First-principles data

Task: estimate the MACE-MPA-0 (machine-learned potential) result for InGaN2 (space group I-42d).
Answer: unit cell volume (16 atoms) 219.4 Å³

Q: What does r2SCAN+rVV10 give for beta-SnF2 (space group P212121)?
A: The unit cell volume (Z = 4) is 204.1 Å³.

Task: estimate the HSE06 result for VTaGe (space group I4/mmm, tetragonal).
Answer: unit cell volume 191.9 Å³ and number of atoms in the cell 12

Q: What does LDA give for Ga$_{2}$AlAs$_{2}$Sb (space group P3m1, trigonal)?
A: The unit cell volume is 144.8 Å³ and the number of formula units Z is 1.